At the DFT-r2SCAN level, tetragonal ZrCoNi6 (space group P4/mmm) shows a unit-cell volume (Z = 1) of 94.27 Å³. According to r²SCAN+rVV10, monoclinic Cs2TlNbS4 (space group C2/m) has a conventional cell volume of 1069 Å³ and a number of atoms in the cell of 32.